Calculated properties

When Pd5CdAs (space group P4/mmm) is calculated with r2SCAN meta-GGA, the density is 10.57 g/cm³, the cohesive energy is 3.91 eV/atom and the states at Fermi level is 0.295 per eV per atom.